formula & space group & method & remark & result \\
\hline
ScCo2P2 & P4/nmm & r²SCAN & - & nearest-neighbour Co–P distance 2.17 Å; nearest-neighbour Sc–P distance 2.87 Å \\
Fe$_2$MnPt$_3$ & P4/mmm & MS1 & not the ground state & density of states N(E) averaged over approximately E$_F$ ± 0.2 eV 0.605 states/eV per atom; spin polarization around the Fermi energy -51.34 %; maximum spin magnetic moment on a single atom 3.980 μB \\